{"formula": "SrCu3Hf4O12", "sg": "Im-3", "case": "double counting: following, bands: r2scan, kelvin: 600", "xc": "r2SCAN+DMFT at 600 K, paramagnetic", "largest dynamically screened local magnetic moment along a single axis in the paramagnetic phase (DMFT) [μB]": 0.84, "largest equal-time local moment along one axis in DMFT [μB]": 0.93}